We ran DFT (r2SCAN) on B6Co21W2 [Fm-3m] and found that its specific heat c at room temperature is 0.377 J g⁻¹ K⁻¹ and its electronic specific heat C_el is 17 J/(mol K).

When CaAg2 [Imma] is calculated with DFT (r2SCAN), the specific heat c at room temperature is 0.295 J g⁻¹ K⁻¹ and the electronic specific heat C_el is 0.6 J/(mol K).

When Cr3Ga [Pm-3n] is calculated with DFT (r2SCAN), the specific heat c at room temperature is 0.426 J g⁻¹ K⁻¹ and the electronic specific heat C_el is 1.2 J/(mol K).

When L12 FeNi3 [Pm-3m] is calculated with DFT (r2SCAN), the specific heat c at room temperature is 0.407 J g⁻¹ K⁻¹ and the electronic specific heat C_el is 1.6 J/(mol K).

We ran DFT (r2SCAN) on IrMg4PdSi2 [P-6m2] and found that its specific heat c at room temperature is 0.405 J g⁻¹ K⁻¹ and its electronic specific heat C_el is 0.8 J/(mol K).

We ran DFT (r2SCAN) on TaW7 [P4/mmm] and found that its specific heat c at room temperature is 0.131 J g⁻¹ K⁻¹ and its electronic specific heat C_el is 2.4 J/(mol K).

We ran DFT (r2SCAN) on orthorhombic NiGe [Pnma] and found that its specific heat c at room temperature is 0.364 J g⁻¹ K⁻¹ and its electronic specific heat C_el is 0.4 J/(mol K).

We ran DFT (r2SCAN) on HfAl4C4 [P-3m1] and found that its specific heat c at room temperature is 0.467 J g⁻¹ K⁻¹ and its electronic specific heat C_el is 0.9 J/(mol K).

When SrAg2Ge2 [I4/mmm] is calculated with DFT (r2SCAN), the specific heat c at room temperature is 0.281 J g⁻¹ K⁻¹ and the electronic specific heat C_el is 1.0 J/(mol K).

When CuSb2Ti5 [I4/mcm] is calculated with DFT (r2SCAN), the specific heat c at room temperature is 0.357 J g⁻¹ K⁻¹ and the electronic specific heat C_el is 4.8 J/(mol K).

When CaN2 [I4/mmm] is calculated with DFT (r2SCAN), the specific heat c at room temperature is 0.910 J g⁻¹ K⁻¹ and the electronic specific heat C_el is 0.3 J/(mol K).

We ran DFT (r2SCAN) on bcc W and found that its specific heat c at room temperature is 0.131 J g⁻¹ K⁻¹ and its electronic specific heat C_el is 0.3 J/(mol K).

When Ta5N6 [P63/mcm] is calculated with DFT (r2SCAN), the specific heat c at room temperature is 0.210 J g⁻¹ K⁻¹ and the electronic specific heat C_el is 2 J/(mol K).

We ran DFT (r2SCAN) on InN2Sc3 [P6_3/mmc] and found that its specific heat c at room temperature is 0.455 J g⁻¹ K⁻¹ and its electronic specific heat C_el is 1.2 J/(mol K).